DFT results

Formula & Symmetry & Functional & Net magnetic moment [μB/formula unit] \\
\hline
InSbSiSe5 & P-1, no. 2 & r²SCAN+rVV10 & 0.00 \\